First-principles data

compound & space group & method & E$_{hull}$ [meV atom⁻¹] & cohesion energy [eV/atom] & DOS at the Fermi level [per eV per atom] & γ$_{bare}$ [mJ/(mol K²)] & density ρ [g cm⁻³] \\
\hline
Heusler ScPd$_{2}$In & Fm$\bar{3}$m, cubic & r²SCAN & 0.0 & 4.54 & 0.48 & 4.48 & 8.88 \\